First-principles data

K₂W₃O₁₂Te (P2₁/c)
functional: r2SCAN shifted to the HSE06 gap
n (λ = 589 nm, E at 49° to c): 2.11
n(589 nm) at 19° from the a axis: 2.13
nb(589 nm): 2.14

AlGaAs₂(100) [P-4m2] [zincblende (110)]/BAs(110) [F-43m] junction
functional: r2SCAN+rVV10 with HSE06 band edges
barrier height for holes going from AlGaAs₂ to BAs: -0.54 eV
barrier height for electrons going from BAs to AlGaAs₂: -0.54 eV

pentamagnesium digallide (Ibam)
functional: r²SCAN
(ρλ)_max (worst transport axis): 16.4 ×10⁻¹⁶ Ω m²

CoPtCu5 (Cm), +2% biaxial strain in the (001) plane, other dimensions held
functional: vdW-DF-cx
magnetic moment: 0.24 μB per atom

NbAl₃Ca₃Si₂O₁₄ (P321), substitutional Ti impurity at the Nb site
functional: HSE
remark: further charges may be stable
(0/−) level relative to the valence band maximum: 1.11 eV
(0/−) level's depth below the conduction band minimum: 4.48 eV

MgNiAgIn (F-43m)
functional: LDA
electronic DOS in a window of about ±0.2 eV centered on the Fermi energy: 0.387 states/eV per atom
mean Fermi velocity ⟨vF⟩: 8.851 10⁵ m/s

Cs₂TiO₈P₂ (Pnma)
functional: r2SCAN shifted to the HSE06 gap
photon energy at which the direct absorption coefficient reaches 1 μm⁻¹: 5.70 eV
calculated absorption onset energy minus bandgap: 0.06 eV
photon energy at which the direct absorption coefficient reaches 10 μm⁻¹: 6.59 eV
α_dir(589 nm): 0.00 per μm
theoretical maximum power conversion efficiency of a 0.5 μm thick solar cell from direct absorption: 0.0 %

iron phosphorus trisulfide (C2/m)
functional: r2SCAN+rVV10
valence band DOS mass: 8.8 m_e
300 K effective density of valence-band states NV: 6.6e+20 cm⁻³
separation of the two highest valence bands in the VBM spin channel: 0.03 eV

strontium hexafluorosilicate (R-3)
functional: r²SCAN
mn* parallel to the (001) plane: 0.56 m_e
electron effective mass me* along the c direction: 0.55 m_e

C₃₀H₃₀N₂O₁₆Tm₂ (P-1)
functional: r2SCAN+rVV10
Vzz(N): -7.21 ×10²¹ V/m²
asymmetry parameter of the electric field gradient at N: 0.11
magnitude of the N quadrupole coupling constant: 3.56 MHz
highest NQR transition frequency for N: 2.77 MHz

HgMnF6 (R-3), neutral Mn vacancy, 32-atom cell
functional: PBEsol+DMFT
largest lasting magnetic moment of any d shell in the paramagnetic regime: 2.957 Bohr magnetons
largest instantaneous d-shell magnetic moment: 3.119 Bohr magnetons

WV₃Ta₄ (P4/mmm)
functional: GGA-PBEsol
formation enthalpy: 0.00 eV/atom